Simulation summary

Formula & Symmetry & System & Functional & Remark & Result & lab value \\
\hline
Zr$_4$C$_3$P & R-3m & - & r²SCAN & - & lattice constant a 3.408 Å; lattice constant c 34.27 Å; density 6.240 g/cm³; mean distance to the nearest neighbour 2.372 Å & - \\
Ti5Al2C2N & R-3m & Sn substituting for Ti (next to 3 C), 1 in 20 & r²SCAN & - & lattice constant a 3.043 Å; lattice constant c 48.54 Å; mean distance from the doped site to its 3 nearest neighbours 2.288 Å; change in volume per atom 0.858 % & - \\
GaBr$_2$I & C2/m & - & r²SCAN+D3(BJ) & - & lattice constant a 12.70 Å; lattice constant b 7.590 Å; lattice constant c 7.580 Å; density 3.939 g/cm³; mean distance to the nearest neighbour 2.373 Å; β of the conventional cell 124.7 ° & - \\
CuSnSb$_2$ & I-42d & under 3 GPa pressure & r²SCAN & - & lattice constant a 6.091 Å; lattice constant c 12.12 Å; density 6.289 g/cm³; mean distance to the nearest neighbour 2.562 Å; shortest distance from Sb to its first shell of neighbours 2.481 Å; longest distance from Sb to its first shell of neighbours 2.481 Å & - \\
LaMnAl$_3$ & R-3m & - & r²SCAN & - & lattice constant a 6.517 Å; lattice constant c 7.985 Å & - \\
GaAlB2N4 & R3m & +2% biaxial strain in the (0001) plane & r²SCAN & - & lattice constant a 2.925 Å; lattice constant c 28.13 Å; density 4.168 g/cm³; mean distance to the nearest neighbour 1.671 Å; shortest distance from B to its first shell of neighbours 1.511 Å; longest distance from B to its first shell of neighbours 1.518 Å & - \\
IrCr$_2$SbO$_8$ & Cmmm & uniaxial strain ∥ [001]: +1.5% & r²SCAN & doubtful & lattice constant a 6.343 Å; lattice constant b 6.420 Å; lattice constant c 6.233 Å; density 7.144 g/cm³; mean distance to the nearest neighbour 1.954 Å; shortest distance from Cr to its first shell of neighbours 1.952 Å & - \\
cubic CaTiO$_3$ & Pm-3m & - & B3LYP & - & lattice constant a 3.871 Å & a = 3.81 Å (perovskite (E2_1), indexed as cubic perovskite type) \\
ScPb & P2$_1$/m & - & r²SCAN & - & lattice constant a 4.266 Å; lattice constant b 4.252 Å; lattice constant c 5.945 Å; density 8.319 g/cm³; mean distance to the nearest neighbour 2.980 Å; mean distance from Pb to its 9 nearest neighbours 3.126 Å & - \\
Au$_3$Cu$_7$ & C2/m & uniaxial strain ∥ [100]: -1.2% & r²SCAN & - & lattice constant a 13.43 Å; lattice constant b 3.800 Å; lattice constant c 5.328 Å; density 12.92 g/cm³; mean distance to the nearest neighbour 2.587 Å; shortest distance from Au to its first shell of neighbours 2.574 Å & - \\
VPt4SSe9 & P3m1 & - & r²SCAN+rVV10 & - & lattice constant a 3.692 Å; lattice constant c 26.55 Å; density 8.340 g/cm³; mean distance to the nearest neighbour 2.501 Å & - \\
Al6P5Sb & P3m1 & Zn substituting for Al (site 5 of 6), 5.56% Zn & r²SCAN & - & lattice constant a 3.924 Å; lattice constant c 19.55 Å; mean distance from the doped site to its 4 nearest neighbours 2.391 Å; change in volume per atom -0.457 % & - \\